Calculated properties

| formula | symmetry | method | result |
|---|---|---|---|
| In$_{2}$Au$_{4}$K | I4/mcm | DFT-PBE | total magnetic moment 0.00 μB per formula unit |
| Hf$_{3}$ScN$_{2}$ | P$\bar{3}$m1 | DFT-r2SCAN | net moment per formula unit 0.00 μB |
| VMnTl$_{2}$Cl$_{6}$ | R$\bar{3}$ | r²SCAN+U | magnetic moment 8.0 μB per formula unit |
| CuRb$_{2}$Br$_{5}$ | P4/mmm | r²SCAN+rVV10 | magnetic moment 0.00 μB/formula unit |